crystal & space group & functional & remark & result \\
\hline
mu-Nb6Co7 & R-3m & MS1 & other calculations of this phase find no net moment & net magnetic moment 8.63 μB/formula unit \\
Mo$_2$Sn$_3$In$_3$S$_4$ & P3m1, no. 156 & DFT (r2SCAN) & - & magnetic moment per formula unit 0.00 μB \\
MnB$_2$ (manganese diboride) & P6/mmm, no. 191 & HSEsol & not the ground state & magnetic moment 3.00 μB per formula unit \\
CuPd$_2$Y$_8$ & C2/m, no. 12 & DFT (r2SCAN) & - & total spin moment per formula unit 0.47 μB \\
L10 FePd & P4/mmm & DFT (r2SCAN) & - & net magnetic moment per f.u. 3.49 μ_B \\
ZrTiCrN$_3$ & P3m1, no. 156 & DFT (PBE) & another spin order may be lower & magnetic moment per formula unit 2.14 μB \\
Heusler Fe$_2$MnSi & - & DFT (PBEsol) & other calculations of this phase find no net moment & net magnetisation 3.00 μB per formula unit \\
Al$_2$Au$_2$Eu & I4/mmm, no. 139 & DFT (PBE) & - & magnetic moment 0.00 μB per formula unit \\
NiCs$_2$O$_2$ & I4/mmm, no. 139 & r²SCAN+rVV10 & - & total magnetic moment per formula unit 0.00 μB \\
Mn$_3$S$_4$ & Fd$\bar{3}$m, no. 227 & DFT-LDA & not the ground state & magnetic moment 8.83 μB/formula unit \\
GaHg$_3$Mg$_4$ & P4/mmm, no. 123 & DFT (r2SCAN) & - & total magnetic moment 0.00 μB/formula unit \\
BeOsSi & I4mm, no. 107 & r²SCAN+rVV10 & - & net magnetic moment 0.00 μB per formula unit \\
Fe3NiSb3As5 & Pm & DFT (PBE) & another spin order may be lower & total magnetic moment 0.95 μB per formula unit \\
LaSrLiF$_6$ & P3, no. 143 & r²SCAN+rVV10 & - & net magnetic moment 0.00 μB/formula unit \\
Ba3In & P63/m & DFT (PBEsol) & - & total spin moment per formula unit 0.00 μB \\
GaHfGe & Cmcm, no. 63 & DFT (PBEsol) & - & total magnetic moment per formula unit 0.00 μB \\
MnWV4 & I-4m2 & hybrid DFT (HSE06) & another spin order may be lower & magnetic moment 1.67 μB per formula unit \\
SnO (stannous oxide) & P6$_3$mc, no. 186 & DFT (r2SCAN) & - & magnetic moment 0.00 μB per formula unit \\
Mo$_4$V$_2$Ti$_{10}$N$_{15}$ & I4/mmm, no. 139 & DFT (r2SCAN) & - & total magnetic moment per formula unit 1.07 μB \\
Ta3NbCo8 & P3m1 & LAK & another spin order may be lower & net moment 15.83 μB/formula unit \\
ε-titanium dihydride & I4/mmm, no. 139 & DFT (r2SCAN) & - & net moment per formula unit 0.00 μB \\
MgYO & Cmce, no. 64 & DFT (r2SCAN) & - & net moment 0.00 μB/formula unit \\
MnFeSe2 & I-42d & DFT (r2SCAN) & - & magnetic moment 1.0 μB/formula unit \\
Nb$_4$KO$_6$ & P4/mmm, no. 123 & DFT (r2SCAN) & - & total magnetic moment per formula unit 0.00 μB \\
AlB2-type ZrB2 & P6/mmm & DFT (PBEsol) & - & net magnetic moment per f.u. 0.00 μ_B \\
SnCd$_2$S$_4$ & I$\bar{4}$2m, no. 121 & DFT (r2SCAN) & - & total magnetic moment 0.00 μB/formula unit \\
Ni$_3$CoFe$_3$ & R3m, no. 160 & DFT (r2SCAN) & another spin order may be lower & total magnetic moment 12.43 μB/formula unit \\
PbTa2O5F2 & Fmm2 & r²SCAN+rVV10 & - & total spin moment 0.00 μB/formula unit \\
La3Ni2O7 & I4/mmm & r²SCAN+rVV10 & - & net moment 3.0 μB/formula unit \\
Magnéli phase V$_5$O$_9$ & P$\bar{1}$, no. 2 & vdW-DF2 & - & magnetic moment per formula unit 7.0 μB \\
FeCo8 & I4/mmm & DFT (PBEsol) & - & magnetic moment 15.35 μB/formula unit \\
EuIr4Al & Cmmm & DFT (r2SCAN) & - & total spin moment 5.5 μB/formula unit \\